Task: estimate the DFT (r2SCAN) result for WMoRuRh (Pmmm, #47).
Answer: ω$_p$ 7.79 eV, rms band velocity at the Fermi level 7.04 ×10⁵ m/s, ρλ 6.06 ×10⁻¹⁶ Ω m², lowest plasma frequency ω$_p$ 7.33 eV, ω$_p$,max 8.12 eV and resistivity–mean free path product along the best axis 5.67 ×10⁻¹⁶ Ω m²

Q: What does r2SCAN+rVV10 give for Cu$_2$ZrTe$_3$ (P2$_1$/m, #11)?
A: The ω$_p$ is 0.31 eV, the rms band velocity at the Fermi level is 1.87 ×10⁵ m/s, the lowest plasma frequency ω$_p$ is 0.08 eV, the ω$_p$,max is 0.51 eV and the resistivity–mean free path product along the best axis is 439 ×10⁻¹⁶ Ω m².

Q: What does DFT (r2SCAN) give for Ca$_3$TaNb$_3$N$_8$ (R$\bar{3}$m, #166)?
A: The ω$_p$ is 3.50 eV, the rms band velocity at the Fermi level is 4.85 ×10⁵ m/s, the ρλ is 20.5 ×10⁻¹⁶ Ω m², the lowest plasma frequency ω$_p$ is 2.68 eV, the ω$_p$,max is 3.85 eV and the resistivity–mean free path product along the best axis is 17.5 ×10⁻¹⁶ Ω m².

Q: What does DFT (r2SCAN) give for Cu$_3$Ag$_4$ (I4mm, #107)?
A: The ω$_p$ is 8.44 eV, the rms band velocity at the Fermi level is 12.2 ×10⁵ m/s, the ρλ is 8.59 ×10⁻¹⁶ Ω m², the lowest plasma frequency ω$_p$ is 8.15 eV, the ω$_p$,max is 8.58 eV and the resistivity–mean free path product along the best axis is 8.11 ×10⁻¹⁶ Ω m².

Q: What does DFT (r2SCAN) give for YZrMo$_4$ (F$\bar{4}$3m, #216)?
A: The ω$_p$ is 4.95 eV, the rms band velocity at the Fermi level is 4.81 ×10⁵ m/s and the ρλ is 10.7 ×10⁻¹⁶ Ω m².

Q: What does r2SCAN+rVV10 give for TiTe$_2$ (P6$_3$mc, #186)?
A: The ω$_p$ is 2.60 eV, the rms band velocity at the Fermi level is 3.91 ×10⁵ m/s, the ρλ is 31.3 ×10⁻¹⁶ Ω m², the lowest plasma frequency ω$_p$ is 0.75 eV, the ω$_p$,max is 3.14 eV and the resistivity–mean free path product along the best axis is 21.6 ×10⁻¹⁶ Ω m².

Task: estimate the DFT (r2SCAN) result for Hf$_3$Zr$_4$Fe$_2$ (P$\bar{1}$, #2).
Answer: ω$_p$ 1.83 eV, rms band velocity at the Fermi level 1.61 ×10⁵ m/s, ρλ 25.4 ×10⁻¹⁶ Ω m², lowest plasma frequency ω$_p$ 1.65 eV, ω$_p$,max 2.08 eV and resistivity–mean free path product along the best axis 20.4 ×10⁻¹⁶ Ω m²

Task: estimate the DFT (r2SCAN) result for La$_2$Pt$_3$AgAs$_4$ (P$\bar{4}$m2, #115).
Answer: ω$_p$ 3.41 eV, rms band velocity at the Fermi level 5.80 ×10⁵ m/s, ρλ 26.3 ×10⁻¹⁶ Ω m², lowest plasma frequency ω$_p$ 2.41 eV, ω$_p$,max 3.81 eV and resistivity–mean free path product along the best axis 21.0 ×10⁻¹⁶ Ω m²

Q: What does DFT (r2SCAN) give for Mo$_3$B (Cmcm, #63)?
A: The ω$_p$ is 4.32 eV, the rms band velocity at the Fermi level is 3.89 ×10⁵ m/s, the ρλ is 11.1 ×10⁻¹⁶ Ω m², the lowest plasma frequency ω$_p$ is 3.85 eV, the ω$_p$,max is 4.87 eV and the resistivity–mean free path product along the best axis is 9.22 ×10⁻¹⁶ Ω m².

Q: What does DFT (r2SCAN) give for V$_6$SiC$_4$ (Cmcm, #63)?
A: The ω$_p$ is 2.84 eV, the rms band velocity at the Fermi level is 2.55 ×10⁵ m/s, the ρλ is 18.1 ×10⁻¹⁶ Ω m², the lowest plasma frequency ω$_p$ is 2.22 eV, the ω$_p$,max is 3.28 eV and the resistivity–mean free path product along the best axis is 13.6 ×10⁻¹⁶ Ω m².

Q: What does DFT (r2SCAN) give for L12 TiZn$_3$ (Pm$\bar{3}$m, #221)?
A: The ω$_p$ is 3.85 eV, the rms band velocity at the Fermi level is 3.70 ×10⁵ m/s and the ρλ is 13.4 ×10⁻¹⁶ Ω m².

Q: What does DFT (r2SCAN) give for Ni$_3$Cu (Cmmm, #65)?
A: The ω$_p$ is 6.86 eV, the rms band velocity at the Fermi level is 4.49 ×10⁵ m/s, the ρλ is 5.74 ×10⁻¹⁶ Ω m², the lowest plasma frequency ω$_p$ is 6.16 eV, the ω$_p$,max is 7.35 eV and the resistivity–mean free path product along the best axis is 4.61 ×10⁻¹⁶ Ω m².

Q: What does DFT (r2SCAN) give for Zr$_3$TaRu$_4$ (Pmmm, #47)?
A: The ω$_p$ is 4.55 eV, the rms band velocity at the Fermi level is 5.31 ×10⁵ m/s, the ρλ is 14.1 ×10⁻¹⁶ Ω m², the lowest plasma frequency ω$_p$ is 3.96 eV, the ω$_p$,max is 4.89 eV and the resistivity–mean free path product along the best axis is 12.6 ×10⁻¹⁶ Ω m².

Task: estimate the DFT (r2SCAN) result for Pt$_6$TlSn (P4/mmm, #123).
Answer: ω$_p$ 2.64 eV, rms band velocity at the Fermi level 2.88 ×10⁵ m/s, ρλ 21.8 ×10⁻¹⁶ Ω m², lowest plasma frequency ω$_p$ 2.63 eV, ω$_p$,max 2.64 eV and resistivity–mean free path product along the best axis 21.7 ×10⁻¹⁶ Ω m²

Task: estimate the DFT (r2SCAN) result for LaSc$_2$Al$_3$ (P4/mmm, #123).
Answer: ω$_p$ 3.26 eV, rms band velocity at the Fermi level 4.16 ×10⁵ m/s, ρλ 20.1 ×10⁻¹⁶ Ω m², lowest plasma frequency ω$_p$ 2.11 eV, ω$_p$,max 3.71 eV and resistivity–mean free path product along the best axis 15.8 ×10⁻¹⁶ Ω m²

Q: What does DFT (r2SCAN) give for Tb$_2$FeC$_4$ (Ibam, #72)?
A: The ω$_p$ is 0.62 eV, the rms band velocity at the Fermi level is 2.17 ×10⁵ m/s, the ρλ is 302 ×10⁻¹⁶ Ω m², the lowest plasma frequency ω$_p$ is 0.46 eV, the ω$_p$,max is 0.82 eV and the resistivity–mean free path product along the best axis is 184 ×10⁻¹⁶ Ω m².

Q: What does DFT (r2SCAN) give for BaIn (I4/mmm)?
A: The ω$_p$ is 2.74 eV, the rms band velocity at the Fermi level is 3.73 ×10⁵ m/s, the ρλ is 26.3 ×10⁻¹⁶ Ω m², the lowest plasma frequency ω$_p$ is 1.98 eV, the ω$_p$,max is 3.83 eV and the resistivity–mean free path product along the best axis is 13.8 ×10⁻¹⁶ Ω m².

Q: What does DFT (r2SCAN) give for YCo$_2$Ga$_5$ (Immm, #71)?
A: The ω$_p$ is 4.03 eV, the rms band velocity at the Fermi level is 4.52 ×10⁵ m/s, the ρλ is 14.6 ×10⁻¹⁶ Ω m², the lowest plasma frequency ω$_p$ is 3.41 eV, the ω$_p$,max is 4.54 eV and the resistivity–mean free path product along the best axis is 11.6 ×10⁻¹⁶ Ω m².

Task: estimate the DFT (r2SCAN) result for MgTiCu4Al2 (P4/mmm).
Answer: ω$_p$ 4.62 eV, rms band velocity at the Fermi level 6.55 ×10⁵ m/s, ρλ 15.7 ×10⁻¹⁶ Ω m², lowest plasma frequency ω$_p$ 4.23 eV, ω$_p$,max 5.30 eV and resistivity–mean free path product along the best axis 11.3 ×10⁻¹⁶ Ω m²

Task: estimate the r2SCAN+rVV10 result for La3As2Te (Immm).
Answer: ω$_p$ 3.52 eV, rms band velocity at the Fermi level 6.70 ×10⁵ m/s, ρλ 26.9 ×10⁻¹⁶ Ω m², lowest plasma frequency ω$_p$ 3.37 eV, ω$_p$,max 3.64 eV and resistivity–mean free path product along the best axis 25.7 ×10⁻¹⁶ Ω m²

Task: estimate the DFT (r2SCAN) result for Y$_3$Ga$_3$Al$_2$ (Cmcm, #63).
Answer: ω$_p$ 2.38 eV, rms band velocity at the Fermi level 3.07 ×10⁵ m/s, ρλ 28.9 ×10⁻¹⁶ Ω m², lowest plasma frequency ω$_p$ 1.98 eV, ω$_p$,max 2.91 eV and resistivity–mean free path product along the best axis 20.1 ×10⁻¹⁶ Ω m²

Q: What does DFT (r2SCAN) give for YPd$_4$In$_2$Ga (R$\bar{3}$m, #166)?
A: The ω$_p$ is 5.56 eV, the rms band velocity at the Fermi level is 7.34 ×10⁵ m/s, the ρλ is 12.1 ×10⁻¹⁶ Ω m², the lowest plasma frequency ω$_p$ is 4.92 eV, the ω$_p$,max is 5.86 eV and the resistivity–mean free path product along the best axis is 11.1 ×10⁻¹⁶ Ω m².

Q: What does DFT (r2SCAN) give for PtAg$_6$Au$_8$ (R$\bar{3}$, #148)?
A: The ω$_p$ is 5.36 eV, the rms band velocity at the Fermi level is 8.55 ×10⁵ m/s, the ρλ is 15.8 ×10⁻¹⁶ Ω m², the lowest plasma frequency ω$_p$ is 5.06 eV, the ω$_p$,max is 5.50 eV and the resistivity–mean free path product along the best axis is 15.4 ×10⁻¹⁶ Ω m².

Task: estimate the DFT (r2SCAN) result for Sr$_3$In$_3$Sn$_8$ (Immm, #71).
Answer: ω$_p$ 4.05 eV, rms band velocity at the Fermi level 6.52 ×10⁵ m/s, ρλ 21.7 ×10⁻¹⁶ Ω m², lowest plasma frequency ω$_p$ 3.29 eV, ω$_p$,max 5.15 eV and resistivity–mean free path product along the best axis 14.4 ×10⁻¹⁶ Ω m²